DFT results

CeMgPd$_{5}$P$_{2}$ [P4/mmm] | r2SCAN meta-GGA | energy above the ground-state hull 0.0 meV/atom | cohesive energy (E$_{coh}$) 4.55 eV atom⁻¹ | DOS(E$_{F}$) 0.24 per eV per atom | Sommerfeld parameter γ from the bare DOS at E$_{F}$ 5.13 mJ/(mol K²) | ρ 8.63 g cm⁻³
BaPt$_{2}$In$_{5}$ [Immm] | r2SCAN meta-GGA | energy above the ground-state hull 0.0 meV/atom | cohesive energy (E$_{coh}$) 3.85 eV atom⁻¹ | DOS(E$_{F}$) 0.27 per eV per atom | Sommerfeld parameter γ from the bare DOS at E$_{F}$ 5.20 mJ/(mol K²) | ρ 9.35 g cm⁻³ | ΔH$_{f}$ (incl. SOC) -0.659 eV atom⁻¹
Fe$_{4}$Ni$_{15}$Ru [P4/mmm] | r2SCAN meta-GGA | energy above the ground-state hull 22 meV/atom | cohesive energy (E$_{coh}$) 4.82 eV atom⁻¹ | DOS(E$_{F}$) 0.68 per eV per atom | Sommerfeld parameter γ from the bare DOS at E$_{F}$ 31.8 mJ/(mol K²) | ρ 9.09 g cm⁻³
SmAlGe [I4$_{1}$md] | r2SCAN meta-GGA | energy above the ground-state hull 0.0 meV/atom | DOS(E$_{F}$) 0.05 per eV per atom | Sommerfeld parameter γ from the bare DOS at E$_{F}$ 0.36 mJ/(mol K²) | ρ 6.41 g cm⁻³